Ba4Al6O13 (space group R32) | r²SCAN | volume of the conventional unit cell (hexagonal axes) 1108 Å³ | number of formula units Z 3 | volume per atom 16.06 Å³
AlMn3V2 (space group P-3m1, trigonal) | LDA | volume of the conventional unit cell (6 atoms) 67.68 Å³
Y2Te3 (space group Fddd) | r²SCAN | volume of the conventional unit cell (Z = 16) 2834 Å³
SbSc5Se4 (space group R-3m, rhombohedral) | r²SCAN | volume of the conventional unit cell (hexagonal axes) 639.3 Å³ | number of formula units Z 3
HgTi2Zr2 (space group Cmmm, orthorhombic) | r²SCAN | volume of the conventional unit cell (Z = 4) 404.0 Å³
Cu2SiTe4Zn (space group P1, triclinic) | GGA-PBEsol | volume of the conventional unit cell 416.6 Å³ | number of atoms in the cell 16 | volume per atom 26.04 Å³
Cd4Mg2Se3Te3 (space group P3m1, trigonal) | GGA-PBEsol | volume of the conventional unit cell (12 atoms) 367.9 Å³
Cr3Ge2Mo3 (space group R32, rhombohedral) | r²SCAN | volume of the conventional unit cell (hexagonal axes) 323.0 Å³ | number of atoms in the cell 24